DFT results

1. tetragonal GeO2, substitutional Mn on the Ge site (Mn_Ge): HSE06 (0/−) defect level above the top of the valence band 2.53 eV, (0/−) defect level below the bottom of the conduction band 1.21 eV
2. AlPS4 (space group P-42c), H interstitial (H_i): HSE06 (remark: further charges may be stable) (+/−) defect level above the top of the valence band 1.95 eV, (+/−) defect level below the bottom of the conduction band 1.78 eV
3. BiSiTe3 (space group R-3), Si vacancy (V_Si): HSE06 (2−/3−) defect level above the top of the valence band 1.12 eV, (2−/3−) defect level below the bottom of the conduction band 0.12 eV
4. amorphous O0.6Ga0.4, substitutional Sn on the Ga site (Sn_Ga), averaged over sites: HSE06 (remark: this method failed its lab check; a learned potential made the glass) (0/−) defect level above the top of the valence band 3.05 eV, (0/−) defect level below the bottom of the conduction band 0.68 eV, (+/−) defect level above the top of the valence band 3.51 eV, (+/−) defect level below the bottom of the conduction band 0.24 eV
5. ordered Mg0.5Zn0.5Se (space group P3m1), Mg interstitial (Mg_i): HSE06 (remark: further charges may be stable) (2+/+) defect level above the top of the valence band 2.63 eV, (2+/+) defect level below the bottom of the conduction band 0.14 eV, (+/0) defect level above the top of the valence band 2.74 eV, (+/0) defect level below the bottom of the conduction band 0.04 eV
6. pyrite-type SnO2 (space group Pa-3), S on O's site: HSE06 (remark: further charges may be stable) (4+/2+) defect level above the top of the valence band 1.33 eV, (4+/2+) defect level below the bottom of the conduction band 1.24 eV, (2+/0) defect level above the top of the valence band 2.22 eV, (2+/0) defect level below the bottom of the conduction band 0.34 eV
7. TlBiS2 (space group R-3m), substitutional Sn on the Bi site (Sn_Bi): r2SCAN+rVV10 with HSE06 band edges (+/−) defect level above the top of the valence band 0.55 eV, (+/−) defect level below the bottom of the conduction band 0.28 eV
8. Ag2InAlTe4 (space group I-4), substitutional Sn on the In site (Sn_In): HSE06 (+/0) defect level above the top of the valence band 0.97 eV, (+/0) defect level below the bottom of the conduction band 0.56 eV, (0/−) defect level above the top of the valence band 1.29 eV, (0/−) defect level below the bottom of the conduction band 0.23 eV
9. AuAsOS (space group P21), N on S's site, site 2a at 0.22 0.2 0.81: r2SCAN with HSE06 band edges (remark: further charges may be stable) (0/−) defect level above the top of the valence band 1.23 eV, (0/−) defect level below the bottom of the conduction band 1.63 eV
10. BaAu2O4 (space group I4_1/a), substitutional C on the O site (C_O): HSE06 (remark: further charges may be stable) (0/−) defect level above the top of the valence band 2.11 eV, (0/−) defect level below the bottom of the conduction band 0.99 eV, (−/2−) defect level above the top of the valence band 2.62 eV, (−/2−) defect level below the bottom of the conduction band 0.48 eV
11. C (space group Fd-3m), Ge–H defect pair (Ge_C–H_i): HSE06 (remark: Ge_C–H_i(0) is lower with its parts further apart) (+/0) defect level above the top of the valence band 2.18 eV, (+/0) defect level below the bottom of the conduction band 3.13 eV, (0/−) defect level above the top of the valence band 3.88 eV, (0/−) defect level below the bottom of the conduction band 1.43 eV
12. molybdenite (MoS2) (space group P6_3/mmc), substitutional Sn on the Mo site (Sn_Mo): r2SCAN+rVV10 with HSE06 band edges (0/−) defect level above the top of the valence band 0.40 eV, (0/−) defect level below the bottom of the conduction band 1.07 eV, (−/2−) defect level above the top of the valence band 0.94 eV, (−/2−) defect level below the bottom of the conduction band 0.53 eV
13. Y4Ti3GeO14 (space group R-3m), substitutional Al on the Ge site (Al_Ge): HSE06 (2+/+) defect level above the top of the valence band 0.84 eV, (2+/+) defect level below the bottom of the conduction band 3.65 eV, (+/−) defect level above the top of the valence band 0.99 eV, (+/−) defect level below the bottom of the conduction band 3.50 eV
14. La2O2(SO4) (space group C2/c), O interstitial (O_i): DD-RSH-CAM (2+/0) defect level above the top of the valence band 1.99 eV, (2+/0) defect level below the bottom of the conduction band 6.57 eV, (0/−) defect level above the top of the valence band 4.37 eV, (0/−) defect level below the bottom of the conduction band 4.18 eV, (−/2−) defect level above the top of the valence band 4.59 eV, (−/2−) defect level below the bottom of the conduction band 3.96 eV
15. Ga4GeSb2Te (space group I-42m), Sb antisite on the Te site (Sb_Te): HSE06 (0/−) defect level above the top of the valence band 0.01 eV, (0/−) defect level below the bottom of the conduction band 0.90 eV
16. RbLaW2O8 (space group C2/m), substitutional Eu on the La site (Eu_La): r2SCAN with HSE06 band edges (0/−) defect level above the top of the valence band 3.18 eV, (0/−) defect level below the bottom of the conduction band 2.02 eV
17. orpiment (As2S3) (space group P21/c), Cl on S's site, site 4e at 0.06 0.71 0.12: r2SCAN+rVV10 with HSE06 band edges (+/0) defect level above the top of the valence band 1.44 eV, (+/0) defect level below the bottom of the conduction band 1.28 eV, (0/−) defect level above the top of the valence band 2.16 eV, (0/−) defect level below the bottom of the conduction band 0.56 eV
18. ZnBeTe2 (space group Pmn21), interstitial H: r2SCAN+rVV10 with HSE06 band edges (+/−) defect level above the top of the valence band 0.83 eV, (+/−) defect level below the bottom of the conduction band 1.80 eV
19. Ag2GeTe2S (space group Cmc2_1), substitutional Sr on the Ag site (Sr_Ag): HSE06 (+/0) defect level above the top of the valence band 0.53 eV, (+/0) defect level below the bottom of the conduction band 0.15 eV, (0/−) defect level above the top of the valence band 0.53 eV, (0/−) defect level below the bottom of the conduction band 0.15 eV
20. CaY2O4 (space group Cmcm), Y vacancy (V_Y): r2SCAN with HSE06 band edges (remark: further charges may be stable) (3+/2+) defect level above the top of the valence band 0.36 eV, (3+/2+) defect level below the bottom of the conduction band 4.36 eV, (2+/+) defect level above the top of the valence band 0.92 eV, (2+/+) defect level below the bottom of the conduction band 3.80 eV, (2−/3−) defect level above the top of the valence band 1.88 eV, (2−/3−) defect level below the bottom of the conduction band 2.84 eV
21. Zn2GeSiP4 (space group I-4), substitutional Al on the Si site (Al_Si): HSE06 (0/−) defect level above the top of the valence band 0.04 eV, (0/−) defect level below the bottom of the conduction band 1.85 eV
22. Bi3In4S10 (space group P-1), substitutional F on the S site (F_S), lattice site 2i, frac. coords [0.38, 0.46, 0.67]: r2SCAN with HSE06 band edges (remark: further charges may be stable) (+/−) defect level above the top of the valence band 1.47 eV, (+/−) defect level below the bottom of the conduction band 0.11 eV
23. SrY2O4 (space group Pnma), Y interstitial (Y_i): r2SCAN with HSE06 band edges (remark: further charges may be stable) (3+/2+) defect level above the top of the valence band 4.48 eV, (3+/2+) defect level below the bottom of the conduction band 0.83 eV, (2+/0) defect level above the top of the valence band 4.61 eV, (2+/0) defect level below the bottom of the conduction band 0.70 eV
24. m-HfO2, Ca–F defect pair (Ca_Hf–F_i): r²SCAN (remark: Ca_Hf–F_i(-1) can rearrange into a lower defect; the host may rearrange around Ca_Hf–F_i(-1); Ca_Hf–F_i can rearrange into a lower defect) (−/3−) defect level above the top of the valence band 1.27 eV
25. alpha-P3N5 (space group C2/c), N interstitial (N_i): HSE06 (+/0) defect level above the top of the valence band 1.89 eV, (+/0) defect level below the bottom of the conduction band 3.16 eV, (0/−) defect level above the top of the valence band 2.74 eV, (0/−) defect level below the bottom of the conduction band 2.31 eV, (−/3−) defect level above the top of the valence band 2.76 eV, (−/3−) defect level below the bottom of the conduction band 2.30 eV
26. calcium ferrite-type SrSc2O4, substitutional Fe on the Sc site (Fe_Sc), on the 4c site with fractional coordinates (0.07, 0.25, 0.39): HSE06 (remark: further charges may be stable) (2+/+) defect level above the top of the valence band 0.40 eV, (2+/+) defect level below the bottom of the conduction band 4.76 eV, (+/0) defect level above the top of the valence band 0.64 eV, (+/0) defect level below the bottom of the conduction band 4.51 eV, (0/−) defect level above the top of the valence band 3.01 eV, (0/−) defect level below the bottom of the conduction band 2.15 eV
27. Na3BP2 (space group P21/c), Si on B's site: r2SCAN with HSE06 band edges (+/0) defect level above the top of the valence band 0.93 eV, (+/0) defect level below the bottom of the conduction band 1.68 eV, (0/−) defect level above the top of the valence band 1.53 eV, (0/−) defect level below the bottom of the conduction band 1.08 eV
28. corundum-type In2O3, substitutional Cl on the O site (Cl_O): r2SCAN with HSE06 band edges (remark: further charges may be stable) (+/0) defect level above the top of the valence band 2.72 eV, (+/0) defect level below the bottom of the conduction band 0.02 eV
29. MgGa2GeN4 (space group I-42m), substitutional Li on the Mg site (Li_Mg): r2SCAN with HSE06 band edges (remark: further charges may be stable) (0/−) defect level above the top of the valence band 0.90 eV, (0/−) defect level below the bottom of the conduction band 2.53 eV
30. ordered Hg0.5Cd0.5Te (space group Pmn2_1), Te antisite on the Cd site (Te_Cd): r2SCAN+rVV10 with HSE06 band edges (2+/+) defect level above the top of the valence band 0.07 eV, (2+/+) defect level below the bottom of the conduction band 0.65 eV, (+/0) defect level above the top of the valence band 0.16 eV, (+/0) defect level below the bottom of the conduction band 0.56 eV
31. α-La2WO6, substitutional Ni on the W site (Ni_W), 4b (0.17, 0.73, 0.99): r2SCAN with HSE06 band edges (remark: further charges may be stable) (2+/+) defect level above the top of the valence band 1.20 eV, (2+/+) defect level below the bottom of the conduction band 3.14 eV, (+/0) defect level above the top of the valence band 1.43 eV, (+/0) defect level below the bottom of the conduction band 2.91 eV, (0/2−) defect level above the top of the valence band 1.61 eV, (0/2−) defect level below the bottom of the conduction band 2.72 eV
32. wurtzite-stannite Cu2ZnSnS4, Cu antisite on the Zn site (Cu_Zn): r2SCAN with HSE06 band edges (0/−) defect level above the top of the valence band 0.11 eV, (0/−) defect level below the bottom of the conduction band 1.11 eV